LaSi2P6 (Cmc21), (130) surface, ending in P over P and 3 P, from the bulk band edges / HSE06 / surface ionization energy 5.2 eV
tetragonal MnFePd<sub>6</sub> (#123) / r²SCAN / interband ε2 (3 eV) 15 / interband ε2 (5 eV) 5.2
monoclinic BiCdSe<sub>2</sub>I (#12) / r2SCAN+rVV10 shifted to the HSE06 gap / refractive index at 589 nm (at 39° from c) 3.33 / refractive index at 589 nm (at 40° from a) 3.78 / refractive index at 589 nm (along b) 3.86
trigonal BaBi<sub>2</sub>O<sub>6</sub> (#162) / r²SCAN / formation energy -1.5 eV/atom
C15H9BrClN2O3Re (P-1) / r2SCAN+rVV10 / hole mass (at 7° from [10−1]) 17 m_e / hole mass (at 13° from [1−11]) 40 m_e
monoclinic CuZn<sub>3</sub>O(PO<sub>4</sub>)<sub>2</sub> (#12) / r²SCAN / field gradient Vzz (Cu) -20.4 ×10²¹ V/m² / field gradient's asymmetry (Cu) 0.10 / quadrupole coupling size (Cu) 108 MHz / highest NQR line (Cu) 54.2 MHz
rhombohedral VB<sub>3</sub> (#166) / r²SCAN / elastic constant (C11) 589 GPa / elastic constant (C12) 90.5 GPa / elastic constant (C13) 114 GPa / elastic constant (C33) 685 GPa / elastic constant (C44) 209 GPa / elastic constant (C14) 0.4 GPa
tetragonal YRhPtSi<sub>2</sub> (#119) / r²SCAN / permittivity at 633 nm (ε1) -2.7 / permittivity at 633 nm (ε2) 16
tetragonal Au<sub>3</sub>SnSb<sub>2</sub> (#139), point defect v<sub>Au</sub><sup>0</sup> (next to 2 Sb and 4 Sn), 30-atom cell, from the pure elements / LDA (remark: doubtful: it includes the strain energy of another functional's geometry) / formation energy 0.9 eV
UWO6 (P21) / r2SCAN+U, of the electrons alone, at long wavelengths / birefringence 0.087 / refractive index 2.256
(100)-oriented tetragonal Fe<sub>7</sub>Si surface (#139), 3.9 Å film / PBEsol / magnetic moment 2.1 μB/atom
Bi2GeSe4 (R3m), at 300 K / r2SCAN+rVV10 / median speed (heat carriers along the best direction) 1.1 km/s / median lifetime (heat carriers along the best direction) 8.1 ps